First-principles data

According to DFT-PBEsol, CoRh (space group C2/m) (remark: another spin order may be lower) has a magnetic moment of 2.08 μB per formula unit.
At the DFT-r2SCAN level, Mg3TeO6 (space group R-3) shows a magnetic moment of 0.00 μB per formula unit.
At the DFT-r2SCAN level, Ce4Os7 (space group P-3m1) (remark: the magnetic order is undecided) shows a net moment m per formula unit of 1.11 Bohr magnetons.
According to DFT-r2SCAN, Ta4Mn2Si5 (space group Ibam) has a net magnetic moment of 0.00 μB/formula unit.
At the DFT-r2SCAN level, HfTi2GaC (space group P4/mmm) shows a net magnetic moment of 0.9 μB per formula unit.
According to DFT-r2SCAN, Ti6MoIn (space group R-3m) has a net moment per formula unit of 0.00 μB.
At the DFT-r2SCAN level, BeGaAlGeN4 (space group Pc) shows a net moment per formula unit of 0.00 μB.
At the r2SCANh level, In16Ga15Si2P31 (space group P1) shows a total spin moment of 0.00 μB per formula unit.
At the DFT-r2SCAN level, 6R-CaGe2 (space group R-3m) shows a total magnetic moment of 0.00 μB/formula unit.
At the optB86b-vdW level, Mg2OsRuO8 (space group P2) (remark: another spin order may be lower) shows a net magnetic moment of 1.70 μB/formula unit.
According to r2SCAN+rVV10, wurtzite-stannite Ag2HgSnS4 has a total spin moment of 0.00 μB/formula unit.
According to DFT-r2SCAN, In2Ta3S6 (space group P321) has a magnetic moment per formula unit of 0.00 μB.
According to DFT-PBEsol, CsPd2Hg3 (space group P6/mmm) has a net moment of 0.00 μB/formula unit.
According to DFT-HSE06, LaGd2Pb9 (space group P-3m1) (remark: another spin order may be lower) has a total spin moment of 14.57 μB per formula unit.
At the DFT-r2SCAN level, CsNaZn3O4 (space group Cm) shows a magnetic moment of 0.00 μB per formula unit.
At the r2SCAN+U level, NaAcCoO4 (space group P21/m) shows a net magnetic moment of 0.00 μB per formula unit.
At the DFT-r2SCAN level, kesterite Ag2ZnSiSe4 shows a total magnetic moment of 0.00 μB per formula unit.
At the SOGGA level, V2Mn3Al (space group P4/mmm) (remark: doubtful) shows a net magnetic moment of 2.35 μB/formula unit.
According to DFT-PBEsol, CrCoCuCd (space group P4/nmm) (remark: another spin order may be lower) has a net magnetic moment of 2.42 μB per formula unit.
At the r2SCAN+rVV10 level, BaCdO2 (space group Pnma) shows a net magnetic moment of 0.00 μB per formula unit.
At the PBE+U level, CoCrSbO6 (space group P42nm) (remark: other calculations of this phase find no net moment) shows a total spin moment of 2.00 μB per formula unit.
According to DFT-r2SCAN, Hf2Nb3Co5 (space group R-3m) has a net magnetic moment of 7.94 μB per formula unit.
At the PBE+U level, CaEu2Al3Ge3 (space group P63/mmc) shows a net magnetic moment of 0.00 μB per formula unit.
According to r2SCAN+U, MoO(AsO4) (space group Cc) has a total magnetic moment of 0.00 μB/formula unit.